Computed values

Calculations on tetragonal Mg$_{30}$CrTiO$_{32}$ in #123 with r2SCAN+U yield a cell volume (Z = 1) of 602.2 Å³.
Calculations on CsKPtC2 in P3m1 with PET-MAD-S 1.6 (machine-learned potential) yield a cell volume (5 atoms) of 132.5 Å³.
With r²SCAN, we obtain for trigonal CsAu$_3$In$_6$ in #164 a cell volume of 280.6 Å³ and a number of atoms in the cell of 10.
Calculations on Ti8Fe6CoIr in I4/mmm with PET-OMat-S (machine-learned potential) yield a cell volume (32 atoms) of 424.8 Å³.
Calculations on orthorhombic KScTi$_2$O$_6$ in #38 with MACE-MPA-0 (machine-learned potential) yield a cell volume of 246.5 Å³, a number of formula units Z of 2 and a volume per atom of 12.32 Å³.
Calculations on tetragonal La$_2$Co$_4$Ge$_3$As in #99 with r²SCAN yield a cell volume (Z = 1) of 172.2 Å³.
With r2SCAN+D3(BJ)-ATM, we obtain for orthorhombic ScBiO$_3$ in #62 a cell volume of 259.6 Å³ and a number of atoms in the cell of 20.
With PBEsol, we obtain for Sc2H3 in Pn-3m a cell volume of 104.7 Å³ and a number of formula units Z of 2.
Calculations on orthorhombic Zr$_4$CoCu in #65 with MACE-MPA-0 (machine-learned potential) yield a cell volume (Z = 2) of 227.1 Å³ and a volume per atom of 18.93 Å³.
Calculations on orthorhombic CsBaPS$_4$ in #62 with r²SCAN yield a cell volume of 821.0 Å³ and a number of atoms in the cell of 28.
With MACE-MPA-0 (machine-learned potential), we obtain for HgCuO in P21/m a cell volume of 216.6 Å³ and a number of formula units Z of 4.
Calculations on cubic Co$_3$PtSi$_8$ in #221 with r2SCAN-L yield a cell volume of 161.0 Å³ and a number of formula units Z of 1.